Calculated properties

Q: What does r2SCAN give for CaSc2Ga3 (P4/mmm, no. 123)?
A: The unscreened plasma energy of free electrons is 3.75 eV, the least unscreened plasma energy over polarisations is 2.37 eV, the lowest plasmon is 13.66 eV, the sunlight absorbed by an opaque piece is 41 %, the daylight through a 10 nm film is 21 % and the width of hyperbolic range is 0.15 eV.

Q: What does r2SCAN give for Y4RuPt (C2/c, no. 15)?
A: The unscreened plasma energy of free electrons is 2.12 eV, the least unscreened plasma energy over polarisations is 1.62 eV, the lowest plasmon is 12.01 eV, the sunlight absorbed by an opaque piece is 46 %, the daylight through a 10 nm film is 30 % and the width of hyperbolic range is 0.00 eV.

Q: What does r2SCAN give for Ti5Ni4Ru (P4/mmm, no. 123)?
A: The unscreened plasma energy of free electrons is 4.55 eV, the least unscreened plasma energy over polarisations is 3.48 eV, the lowest plasmon is 14.62 eV, the sunlight absorbed by an opaque piece is 44 %, the daylight through a 10 nm film is 29 % and the width of hyperbolic range is 0.00 eV.

Task: estimate the r2SCAN result for Ta3Cr8Ga (P3m1, no. 156).
Answer: unscreened plasma energy of free electrons 2.80 eV, least unscreened plasma energy over polarisations 2.37 eV, lowest plasmon 21.19 eV, sunlight absorbed by an opaque piece 38 %, daylight through a 10 nm film 12 % and width of hyperbolic range 0.00 eV